## Ti<sub>2</sub>InN MAX phase
r²SCAN+DMFT at 600 K with a fixed double counting results
magnetic ions' share of the states at the poorer edge of the gap by DMFT, taken as 0 if there is no gap or a wide band sets it: 0.00 %
electronic heat capacity coefficient by DMFT: 6.16 mJ/(mol K²)

## Y<sub>3</sub>Zn<sub>2</sub>In<sub>4</sub> (C2/m, monoclinic)
r2SCAN meta-GGA results
energy above hull: 42 meV/atom
cohesive energy: 3.32 eV/atom
states at Fermi level: 0.48 per eV per atom
unenhanced Sommerfeld coefficient: 10.08 mJ/(mol K²)
density: 6.75 g/cm³

## Ti<sub>5</sub>FeSn<sub>3</sub> (Pbcm, orthorhombic)
r2SCAN meta-GGA results
energy above hull: 0.0 meV/atom
cohesive energy: 4.58 eV/atom
states at Fermi level: 0.64 per eV per atom
unenhanced Sommerfeld coefficient: 13.59 mJ/(mol K²)
density: 6.73 g/cm³
formation energy with spin-orbit coupling: -0.371 eV/atom

## Ca<sub>3</sub>NiSn<sub>3</sub> (C2/m, monoclinic)
r2SCAN meta-GGA results
energy above hull: 0.0 meV/atom
cohesive energy: 3.60 eV/atom
states at Fermi level: 0.36 per eV per atom
unenhanced Sommerfeld coefficient: 5.95 mJ/(mol K²)
density: 4.85 g/cm³
formation energy with spin-orbit coupling: -0.647 eV/atom

## La<sub>2</sub>NiPd<sub>3</sub>Ga<sub>4</sub> (P-4m2, tetragonal)
r2SCAN meta-GGA results
energy above hull: 16 meV/atom
cohesive energy: 4.40 eV/atom
states at Fermi level: 0.63 per eV per atom
unenhanced Sommerfeld coefficient: 15.0 mJ/(mol K²)
density: 8.11 g/cm³

## amorphous Ta<sub>2</sub>O<sub>5</sub>-GeO<sub>2</sub>-TeO<sub>2</sub> (molar ratio 55:7.8:37.2)
r²SCAN+rVV10 results
remark: a learned potential made the glass
vibrational entropy at 300 K: 2.50 k_B per atom
zero-point energy: 70.3 meV/atom

## amorphous Fe<sub>56</sub>B<sub>26</sub>Cr<sub>18</sub>
r2SCAN meta-GGA results
remark: a learned potential made the glass
vibrational entropy at 300 K: 2.79 k_B per atom
zero-point energy: 53.5 meV/atom

## NaBa4Sb3O12 (Im-3m)
r2SCAN meta-GGA results
vibrational entropy (50 K): 38 J/(mol K)
vibrational entropy (100 K): 140 J/(mol K)
vibrational entropy (200 K): 334 J/(mol K)
vibrational entropy (298 K): 484 J/(mol K)
vibrational entropy (600 K): 794 J/(mol K)
vibrational entropy (1000 K): 1040 J/(mol K)